Simulation summary

Task: estimate the r2SCAN+U result for orthorhombic mercury nickel fluoride HgNiF2 (space group Fdd2).
Answer: maximum integrated spin magnetization within an atomic sphere 1.69 μ_B, average spin splitting in the highest 1 eV of occupied states 0.065 eV, mean spin splitting ⟨ΔE_s⟩ of the empty bands (lowest 1 eV) 0.077 eV and energy change from the most favourable altermagnetic order to the most favourable competing order 0.6 meV per magnetic atom

Task: estimate the DFT (r2SCAN) result for trigonal calcium zinc aluminum germanide CaZn2Al2Ge2 (space group P-3m1).
Answer: atomic volume 20.4 A^3/atom

Q: What does DFT-PBEsol give for the (11-20) trigonal strontium silver telluride SrAg2Te2 surface (space group P-3m1) (11.6 Å thick layer)?
A: The conduction band minimum below the vacuum level is 3.18 eV.

Task: estimate the GFN1-xTB (tight binding) result for tetragonal indium gallium arsenide InGa6As7 (space group I-4m2).
Answer: lowest q = 0 optical phonon frequency ν_opt (minus sign if imaginary) 26.52 cm⁻¹

Task: estimate the PET-OMat-S (machine-learned potential) result for orthorhombic W-Ir-Ni compound W2IrNi (space group Pmm2) (ε_[100] = -1.5%, uniaxial).
Answer: atomic volume 14.3 A^3/atom

Q: What does DFT (r2SCAN) give for LaPdO3 (space group R-3c)?
A: The total magnetic moment per atom is 0.05 μB per atom.

Task: estimate the r2SCAN+rVV10 result for CsTl6Bi2 (space group P4/mmm).
Answer: imaginary part of the dielectric constant due to interband transitions at 0.5 eV 47, imaginary part of the dielectric constant due to interband transitions at 0.75 eV 31, imaginary part of the dielectric constant due to interband transitions at 1 eV 29, imaginary part of the dielectric constant due to interband transitions at 1.25 eV 29, imaginary part of the dielectric constant due to interband transitions at 1.5 eV 28 and imaginary part of the dielectric constant due to interband transitions at 2 eV 24

Q: What does DFT (r2SCAN) give for rhombohedral BST 50/50 (space group R3m)?
A: The atomic volume is 12.5 A^3/atom.

Q: What does r2SCAN+rVV10 give for Sr6TeS4 (space group Cmcm)?
A: The number of interstitial electrons per formula unit is 0.37.

Task: estimate the hybrid DFT (HSE06) result for rhombohedral As3CS3Sc8 (space group R-3m).
Answer: density of states N(E) averaged over approximately E_F ± 0.4 eV 0.420 states/eV per atom

Task: estimate the DFT (r2SCAN) result for Nb5In (space group P4/mmm).
Answer: single-crystal elastic constant C11 241 GPa, single-crystal elastic constant C12 126 GPa, single-crystal elastic constant C13 118 GPa, single-crystal elastic constant C33 229 GPa, single-crystal elastic constant C44 33.8 GPa and single-crystal elastic constant C66 60.1 GPa

Task: estimate the DFT (r2SCAN) result for KNaTeF6 (space group P312).
Answer: ΔE_f -2.56 eV per atom

Q: What does r2SCAN+U give for monoclinic NiO10P2Ti2 (space group P2_1/c)?
A: The ΔE_f is -2.71 eV per atom.

Q: What does rVV10 give for triclinic C20H14P2O2 (space group P-1)?
A: The calculated electronic band gap is 1.34 eV.

Task: estimate the DFT (r2SCAN) result for tetragonal Ta-Ni-Al compound TaNi3Al2 (space group P4/mmm).
Answer: single-crystal elastic constant C11 234 GPa, single-crystal elastic constant C12 186 GPa, single-crystal elastic constant C13 162 GPa, single-crystal elastic constant C33 265 GPa, single-crystal elastic constant C44 131 GPa and single-crystal elastic constant C66 106 GPa

Q: What does r2SCAN with HSE06 band edges give for V_O in tetragonal calcium copper oxide CaCu2O4 (space group I4_1/a) (remark: further charges may be stable)?
A: The charge-state transition level (+2/+1) referenced to the VBM is 0.72 eV, the charge-state transition level (+2/+1) under the CBM is 1.55 eV, the charge-state transition level (+1/0) referenced to the VBM is 1.76 eV and the charge-state transition level (+1/0) under the CBM is 0.51 eV.

Q: What does an estimate of Ce³⁺'s light (r2SCAN+U ΔSCF and a learned potential's force constants, scaled to measurement) give for hexagonal Ba3O9Sb2Sr (space group P6_3/m)?
A: The estimated photon energy of 5d → 4f emission from trivalent cerium is 2.89 eV.

Q: What does r2SCAN + spin-orbit coupling give for n-type carriers in monoclinic GeO8P2Sn (space group C2/m)?
A: The absolute Seebeck coefficient S(T = 600 K) at doping level N = 1e+18 cm⁻³ is -650 uV/K, the absolute Seebeck coefficient S(T = 600 K) at doping level N = 1e+19 cm⁻³ is -454 uV/K, the absolute Seebeck coefficient S(T = 600 K) at doping level N = 1e+20 cm⁻³ is -280 uV/K and the absolute Seebeck coefficient S(T = 600 K) at doping level N = 1e+21 cm⁻³ is -146 uV/K.

Q: What does DFT (r2SCAN) give for RbAgInF6 (space group C2)?
A: The Weiss temperature is 1.3 K.

Q: What does DFT (r2SCAN) give for BaAg6F12 (space group R-3m)?
A: The ∂E_g/∂p is -16.4 meV/GPa, the calculated band gap volume deformation potential is 0.81 eV, the calculated hydrostatic deformation potential of the lowest direct gap (dE/d ln V) is 1.36 eV, the slope of ln(magnetic moment) vs. ln(volume) is -1.64 and the bulk modulus (K) is 49.2 GPa.

Task: estimate the DFT (r2SCAN) result for monoclinic AsCs3Nb2Se11 (space group Cc).
Answer: ΔE_f -0.91 eV per atom

Task: estimate the r2SCAN+rVV10 result for monoclinic rubidium lead mercury selenide Rb2PbHg2Se4 (space group C2/m).
Answer: electron density-of-states effective mass 0.50 m0, conduction-band effective DOS at 300 K 8.8e+18 per cm³, energy of the next conduction band above the lowest one 0.33 eV, m_h 1.0 m0, effective hole mass for density of states calculations 3.5 m0 and valence-band effective DOS at 300 K 1.6e+20 per cm³

Task: estimate the DFT (r2SCAN) result for LaNi2Zn (space group Pmmn).
Answer: real dielectric function ε_1(633 nm) -2.4 and ε″(633 nm) 20

Q: What does r2SCAN with HSE06 band edges give for a crystalline TiN/HfSiO4 stack, interfacial oxygen 4.5 nm⁻² (remark: a learned potential made the glass; doubtful)?
A: The Φ_Bp is 3.336 eV.

Q: What does DFT (r2SCAN) give for SrHgO2 (space group R-3m)?
A: The per-axis rms displacement of Sr atoms from equilibrium at 298 K is 0.110 Å, the per-axis rms displacement of Hg atoms from equilibrium at 298 K is 0.118 Å and the per-axis rms displacement of O atoms from equilibrium at 298 K is 0.123 Å.

Task: estimate the hybrid DFT (HSE06) result for tetragonal tin silicide Sn3Si7 (space group I-4m2).
Answer: atomic volume 23.9 A^3/atom

Task: estimate the r2SCAN+rVV10 result for C12H18O7 (space group P-1).
Answer: ΔE_hull 182 meV/atom, cohesive energy of the solid 4.63 eV per atom and ρ_calc 1.41 g/cm^3

Task: estimate the DFT (r2SCAN) result for monoclinic Ba-Pd-Zn compound Ba2PdZn2 (space group C2/m).
Answer: colour parameter L* 81, color coordinate a* 1, yellowness (b*) 11 and C*_ab 12

Task: estimate the r2SCAN+rVV10 result for tetragonal barium lanthanum palladium oxide BaLa2PdO5 (space group P4/mbm).
Answer: atomic volume 15.4 A^3/atom

Task: estimate the r2SCAN+U result for triclinic F11Fe6O (space group P1).
Answer: single-crystal elastic constant C44 32.4 GPa, single-crystal elastic constant C55 53.3 GPa, single-crystal elastic constant C66 68.5 GPa, single-crystal elastic constant C14 3.9 GPa, single-crystal elastic constant C15 -1.8 GPa and single-crystal elastic constant C16 -1.8 GPa

Task: estimate the DFT (r2SCAN) result for triclinic sodium lithium mercury fluoride Na2LiHgF6 (space group P1).
Answer: total magnetic moment per atom 0.10 μB per atom

Q: What does r2SCAN+rVV10 give for SbAs3O6 (space group P212121)?
A: The ΔE_f is -1.30 eV per atom.